Simulation summary

Nb [Im-3m, no. 229] by PBE → unit cell volume 36.33 Å³, number of atoms in the cell 2
Sc4S3O4 [Amm2] by SevenNet-0+D3(BJ) (machine-learned potential) → unit cell volume (Z = 2) 308.4 Å³, volume per atom 14.02 Å³
Ag₂MgSiS₄ [Aem2, no. 39] by PBEsol → unit cell volume 674.8 Å³, number of atoms in the cell 32
Cs₇Fe₈Ge₁₅O₄₈As [P1, no. 1] by r²SCAN+U → unit cell volume 1434 Å³, number of formula units Z 1
Nb₂CaO₆ [C2/m, no. 12] by optPBE-vdW → unit cell volume (Z = 2) 254.0 Å³
CuSr₄AsS₃ [P6₃/mmc, no. 194] by r2SCAN → unit cell volume 464.4 Å³, number of atoms in the cell 18
BC8 Ge by PBEsol → unit cell volume 338.4 Å³, number of atoms in the cell 16, volume per atom 21.15 Å³
Mg2NiIn8 [P4/mmm] by r2SCAN → unit cell volume (11 atoms) 250.9 Å³
VZr₂Se₆ [R-3, no. 148] by rev-vdW-DF2 → unit cell volume (hexagonal axes) 627.1 Å³, number of formula units Z 3, volume per atom 23.23 Å³
Ga₂Se₃ [C2/m, no. 12] by r²SCAN+rVV10 → unit cell volume (20 atoms) 501.0 Å³
SnTiPb₂O₆ [Pmm2, no. 25] by SevenNet-0 (machine-learned potential) → unit cell volume 137.8 Å³, number of atoms in the cell 10
InAu₃ [Fmmm, no. 69] by PBEsol → unit cell volume 286.3 Å³, number of atoms in the cell 16